ZnSc2O4 spinel by evGW0 => theoretical band gap 6.0 eV
Ga4TiO8(7 1 -1) surface (C2/m), Ga4TiO8 termination above Ga4TiO8 by r2SCAN => E_surf 1.4 J/m^2
LaNiSi3 (I4mm) by r2SCAN => bulk modulus 115 GPa
In2Pd6B (Fm-3m) by PET-MAD-S 1.6 (machine-learned potential) => bulk modulus 150 GPa
CuInCr4S8 (F-43m) by HSE06 => theoretical E_g^dir 1.84 eV, theoretical band gap in the presence of spin-orbit coupling 1.83 eV
La3MgAlS7 (P63), (11-20) surface, ending in La over LaS2, from the bulk band edges by HSE06 => E_vac − E_CBM 1.4 eV
Ni3Cu2 (R-3m), at 8 GPa by r2SCAN => cell length a 2.446 Å, cell parameter along the c axis 30.17 Å, density 9.662 g cm⁻³, mean nearest-neighbour (NN) spacing 2.435 Å, average distance from the Ni site to its 12 nearest neighbors 2.448 Å
Na2O(110) (Fm-3m)/CuInS2(110) (I-42d) by r2SCAN+rVV10 with HSE06 band edges => valence band lineup (film measured from the substrate) -1.85 eV, conduction band lineup (film measured from the substrate) 0.553 eV